Calculated properties

triclinic Mg4ZnSTe4 (P1) by r²SCAN -> cell volume V 301.6 Å³, number of formula units Z 1
tetragonal Nb4NiPt (P4mm) by PBEsol -> cell volume V (Z = 1) 96.03 Å³
hexagonal PtAl3 (P6_3/mmc) by EAM (force field) -> cell volume V 135.2 Å³, number of formula units Z 2
MgCuInTe3 (Cm) by LDA -> cell volume V 365.5 Å³, number of atoms in the cell 12, volume per atom 30.46 Å³
hexagonal Mg2Zn (P6_222) by r²SCAN -> cell volume V (Z = 6) 350.5 Å³
monoclinic Ba2GeSe4 (P2_1/m) by PBEsol -> cell volume V (Z = 2) 419.0 Å³
HgGa4P4Se (R3m) by PET-OMat-S (machine-learned potential) -> cell volume V (hexagonal axes, 30 atoms) 672.0 Å³
monoclinic PdPt3Ag (C2/c) by PET-OMat-S (machine-learned potential) -> cell volume V (Z = 4) 316.8 Å³, volume per atom 15.84 Å³
rock-salt silver(I) chloride (Fm-3m) by LDA -> cell volume V 153.1 Å³, number of atoms in the cell 8, volume per atom 19.14 Å³
monoclinic Ca4P2IBr (P2/m) by LC-ωPBE -> cell volume V 227.2 Å³, number of formula units Z 1
tetragonal TlAg2AlSe4 (I-4) by r2SCAN+rVV10 -> cell volume V (Z = 2) 423.0 Å³
Sc3IrO (R-3c) by r²SCAN -> cell volume V (hexagonal axes) 485.7 Å³, number of formula units Z 6
tetragonal Ruddlesden-Popper Sr3Hf2O7 (I4/mmm) by r²SCAN -> cell volume V (Z = 2) 350.5 Å³
cubic VAu (Pm-3m) by PBEsol -> cell volume V 31.56 Å³, number of formula units Z 1
La5Sb2NSe (P4/mmm) by r2SCAN+rVV10 -> cell volume V (Z = 1) 266.2 Å³, volume per atom 29.58 Å³
FeCrS3 (C2/m) by r²SCAN -> cell volume V (20 atoms) 369.8 Å³, volume per atom 18.49 Å³
monoclinic LiCu2TaSe3S (Cm) by SevenNet-0 (machine-learned potential) -> cell volume V (16 atoms) 402.0 Å³, volume per atom 25.13 Å³
Na2PbSiSe4 (I-42m) by rVV10 -> cell volume V (Z = 2) 439.3 Å³, volume per atom 27.46 Å³
tetragonal Sr2GaNbO6 (I4/m) by r²SCAN -> cell volume V 245.2 Å³, number of formula units Z 2
tetragonal HfRhAu (I4mm) by r²SCAN -> cell volume V (Z = 2) 103.5 Å³
trigonal PdPt2Al6 (P-3m1) by r²SCAN -> cell volume V 154.3 Å³, number of formula units Z 1
LaThW2B8 (Amm2) by PBEsol -> cell volume V (24 atoms) 269.2 Å³
orthorhombic Nb3Co4Ge2Si2 (Immm) by HSE06 -> cell volume V (Z = 2) 287.9 Å³, volume per atom 13.09 Å³
orthorhombic YAsS (Pnma) by PET-OMAD-S (machine-learned potential) -> cell volume V 240.8 Å³, number of formula units Z 4, volume per atom 20.06 Å³